Computed values

DFT (r2SCAN) gives La3PdGa10 (Pmmm) a unit cell volume (14 atoms) of 293.7 Å³.

SevenNet-l3i5 (machine-learned potential) gives ScGa2Al2 (I4/mmm, no. 139) a unit cell volume (10 atoms) of 181.2 Å³.

hybrid DFT (HSE06) predicts that KIO3 (potassium iodate) (R3c, no. 161) has a unit cell volume (hexagonal axes, 30 atoms) of 553.8 Å³.

PBE+D3(BJ) gives Ga2B3N4As (R3m, no. 160) a unit cell volume (hexagonal axes, 30 atoms) of 283.9 Å³ and a volume per atom of 9.462 Å³.

r²SCAN+rVV10 predicts that K5CuO2S (P4/mmm, no. 123) has a unit cell volume of 233.1 Å³ and a number of atoms in the cell of 9.

DFT-PBEsol predicts that NaAlPb2O6 (R3, no. 146) has a unit cell volume (hexagonal axes) of 368.4 Å³ and a number of atoms in the cell of 30.

MS-B86bl predicts that Sc3RuLiAg (I4/mmm, no. 139) has a unit cell volume (24 atoms) of 460.3 Å³ and a volume per atom of 19.18 Å³.

PET-OMat-S (machine-learned potential) gives Sc2MnS4Cl2 (I4/mmm, no. 139) a unit cell volume (18 atoms) of 513.0 Å³.

OFR2 gives Au2Ge (Fm-3m) a unit cell volume of 227.7 Å³ and a number of atoms in the cell of 12.

PET-OMat-S (machine-learned potential) gives KCaSb (P4/nmm, no. 129) a unit cell volume (6 atoms) of 237.3 Å³.

r²SCAN+rVV10 predicts that CuAu-ordered GaAlAs2 (P-4m2) has a unit cell volume of 90.44 Å³, a number of atoms in the cell of 4 and a volume per atom of 22.61 Å³.

hybrid DFT (HSE06) predicts that KAlSe2 (I4/mcm, no. 140) has a unit cell volume (Z = 4) of 425.1 Å³.

r²SCAN+SOC gives NaAgBr6 (R-3, no. 148) a unit cell volume (hexagonal axes) of 706.8 Å³, a number of formula units Z of 3 and a volume per atom of 29.45 Å³.

WC gives Cs2NaLiSe2 (P-4m2, no. 115) a unit cell volume of 184.9 Å³ and a number of formula units Z of 1.

DFT (r2SCAN) gives MoRu3 (P-6m2, no. 187) a unit cell volume of 56.08 Å³, a number of atoms in the cell of 4 and a volume per atom of 14.02 Å³.

HSEsol predicts that rutile zinc(II) fluoride has a unit cell volume (Z = 2) of 67.98 Å³.